## wurtzite GaN (P6_3mc, no. 186), nearest-neighbor Si(Ga)–F(N) pair
hybrid DFT (HSE06) results
E_bind (positive if bound) for p-type limit, E_F = E_v: -1.34 eV
E_bind (positive if bound) for E_F = E_v + E_g/2: -1.34 eV
E_bind (positive if bound) for n-type limit, E_F = E_c: -0.10 eV
E_bind (positive if bound) for neutral defects: -0.10 eV

## TiCa2O4 (Pnma, no. 62), point defect La(Ca), Wyckoff 4c, x = 0.22, y = 0.25, z = 0.49
r2SCAN with HSE06 band edges results
remark: further charges may be stable
(+/0) level relative to the valence band maximum: 4.43 eV
donor ionization energy (+/0): 1.40 eV

## C12H12CuN8 (P-1, no. 2)
r2SCAN+rVV10 shifted to the HSE06 gap results
principal refractive index at 589 nm (36° from b): 1.63
principal refractive index at 589 nm (65° from b): 1.98
n(589 nm) at 24° from c: 2.22

## Pt3CoZr2Si4 (P-4m2, no. 115)
DFT (r2SCAN) results
average Bader volume of Zr: 13.9 Å^3
average Bader volume of Co: 12.1 Å^3
average Bader volume of Pt: 23.5 Å^3
average Bader volume of Si: 11.2 Å^3